orthorhombic Sn₇C₃ [Imm2, No. 44] by HSE → cell volume V (Z = 2) 448.6 Å³